DFT (r2SCAN) run on tetragonal HfCuGe (I4/mmm) finished: 5d orbital population per Hf atom (occupied states) = 3.2, hafnium 5d band centre (filled states only, Fermi level at zero) = -2.43 eV, 3d orbital population per Cu atom (occupied states) = 9.7, copper 3d band centre (filled states only, Fermi level at zero) = -3.40 eV, 4s orbital population per Ge atom (occupied states) = 1.3, germanium 4s band centre (filled states only, Fermi level at zero) = -9.42 eV
DFT (r2SCAN) run on hexagonal Mg3RhIr2Sn3 (P-62m) finished: color coordinate L* = 75, a* (CIELAB colour) = 0.00, CIE b* = 12, chroma C* = 12
r2SCAN+U+rVV10 run on MoOF (C2/m) finished: m*_DOS,h = 6.3 m₀, effective density of states in the valence band at 300 K = 4e+20 cm⁻³, valence-band separation Ev1 − Ev2 within the VBM spin channel = 0.48 eV
r2SCAN+U run on orthorhombic WO(PO4) (Fddd) finished: total magnetic moment per atom = 0.0 Bohr magnetons per atom